Compound  Space group  System  Method  Result
Ru3CuCo3  R3m  -  MACE-MPA-0 (machine-learned potential)  second-order elastic constant C44 93.23 GPa; Poisson's ratio (Voigt–Reuss–Hill average) 0.296; longitudinal sound speed in the polycrystalline material 6.024 km/s; v_t (polycrystal) 3.245 km/s; elastic Debye temperature θ_D 463.9 K
Li2AgSbS4  I-4, #82  at 300 K  r²SCAN  cubic anharmonicity of the forces at classical thermal amplitudes as a percentage of the harmonic term 22; four-phonon percentage of the total scattering rate of heat-carrying phonons 21; 100 × κ_C/(κ_P + κ_C) 8